At the r2SCAN level, NaBaP in P6$_{3}$/mmc shows a unit-cell volume of 171.4 Å³ and a number of atoms in the cell of 6.

At the r2SCAN level, BaRh$_{4}$Sn$_{6}$ in I$\bar{4}$2m shows a unit-cell volume (Z = 2) of 485.3 Å³ and a volume per atom of 22.06 Å³.

At the PBEsol level, Cd$_{2}$Sn$_{2}$Hg$_{4}$Te$_{7}$S in I4/mmm shows a unit-cell volume of 870.0 Å³ and a number of formula units Z of 2.

At the r2SCAN level, Zr$_{3}$Cd in Pm$\bar{3}$n shows a unit-cell volume of 177.0 Å³, a number of formula units Z of 2 and a volume per atom of 22.12 Å³.

According to PBE, Sc$_{2}$Mn$_{3}$Si in P6$_{3}$/mmc has a unit-cell volume of 169.6 Å³, a number of atoms in the cell of 12 and a volume per atom of 14.13 Å³.

According to PBEsol, BeGeAs2 in P3m1 has a unit-cell volume (4 atoms) of 78.94 Å³.

According to r2SCAN, Lu$_{3}$BiSb$_{2}$ in P$\bar{3}$m1 has a unit-cell volume (6 atoms) of 171.7 Å³.

At the PBEsol level, W4V2CN5 in P3m1 shows a unit-cell volume of 114.1 Å³ and a number of formula units Z of 1.

According to rev-vdW-DF2, LiSn$_{2}$C$_{4}$ in Amm2 has a unit-cell volume (Z = 2) of 209.1 Å³.

At the MACE-MPA-0 (machine-learned potential) level, SnHgSeTe in Pmm2 shows a unit-cell volume of 123.6 Å³ and a number of formula units Z of 1.

According to rev-vdW-DF2, PdTa$_{4}$Te$_{4}$ in Pbam has a unit-cell volume of 947.9 Å³ and a number of formula units Z of 4.

According to r²SCAN+rVV10, CsCmSiS4 in Pnma has a unit-cell volume of 749.8 Å³ and a number of atoms in the cell of 28.

At the PET-OMat-S (machine-learned potential) level, Ga$_{2}$AsSb in Pmc2$_{1}$ shows a unit-cell volume (8 atoms) of 214.7 Å³ and a volume per atom of 26.83 Å³.

At the PBEsol level, BaSrNCl in R3m shows a unit-cell volume (hexagonal axes, 12 atoms) of 296.9 Å³.

At the PBE+D3(BJ) level, W$_{3}$MoS$_{4}$Se$_{4}$ in Pm shows a unit-cell volume of 223.5 Å³ and a number of formula units Z of 1.

At the PBEsol level, BaSrTiNbO$_{6}$ in F$\bar{4}$3m shows a unit-cell volume (Z = 4) of 508.3 Å³ and a volume per atom of 12.71 Å³.

At the r2SCAN level, CoPd$_{4}$ in I4/m shows a unit-cell volume of 144.3 Å³ and a number of atoms in the cell of 10.

At the r2SCAN level, LuNbO$_{4}$ in P2$_{1}$/c shows a unit-cell volume (Z = 2) of 152.8 Å³.

At the HSEsol level, Sr$_{2}$Pt$_{2}$Si$_{3}$Ge$_{3}$ in C2 shows a unit-cell volume (20 atoms) of 379.7 Å³ and a volume per atom of 18.99 Å³.

According to PBE, TiPdAgAl in F$\bar{4}$3m has a unit-cell volume (Z = 4) of 256.4 Å³ and a volume per atom of 16.02 Å³.

At the HSE06 level, MgAlAsSe in Pmm2 shows a unit-cell volume (Z = 7) of 686.8 Å³.

According to PBEsol+D4, Zn3In2Te6 in P3m1 has a unit-cell volume (11 atoms) of 326.3 Å³.

At the PBEsol level, Ga$_{3}$Al$_{4}$P$_{6}$As in R3m shows a unit-cell volume (hexagonal axes) of 867.6 Å³ and a number of formula units Z of 3.

According to SOGGA, Sc$_{2}$SbSe in R$\bar{3}$m has a unit-cell volume (hexagonal axes) of 261.3 Å³, a number of formula units Z of 3 and a volume per atom of 21.77 Å³.

According to PBE, YAuS$_{3}$ in C2/c has a unit-cell volume of 472.9 Å³ and a number of atoms in the cell of 20.

At the r2SCAN level, perovskite NdScO$_{3}$ shows a unit-cell volume (Z = 4) of 259.6 Å³ and a volume per atom of 12.98 Å³.

At the r²SCAN+rVV10 level, Na$_{3}$NbSe$_{4}$ in I$\bar{4}$3m shows a unit-cell volume (Z = 2) of 403.4 Å³.

According to MACE-MPA-0 (machine-learned potential), YSc$_{4}$Ir$_{5}$ in P4/mmm has a unit-cell volume of 174.6 Å³ and a number of atoms in the cell of 10.

At the r2SCAN level, Mn4Pd9In3 in I4/mmm shows a unit-cell volume of 508.8 Å³ and a number of formula units Z of 2.

At the PET-OMAD-S (machine-learned potential) level, LuInAl$_{2}$As$_{4}$ in P4/mmm shows a unit-cell volume of 164.8 Å³ and a number of formula units Z of 1.

According to PET-OMat-S (machine-learned potential), Ti$_{4}$RuCu in P4/mmm has a unit-cell volume of 92.53 Å³, a number of atoms in the cell of 6 and a volume per atom of 15.42 Å³.

According to r2SCAN, La$_{5}$Sn$_{4}$ in C2/m has a unit-cell volume of 593.6 Å³ and a number of formula units Z of 2.